First-principles data

Crystal & Space group & Functional & Remark & Result \\
\hline
ZrNS & P-3m1 & r2SCAN & - & total magnetic moment per formula unit 0.00 μ_B \\
Sr$_2$Ag$_2$NiO$_2$Se$_2$ & I4/mmm & HSE06 & other calculations of this phase find no net moment & net moment 2.00 μB/formula unit \\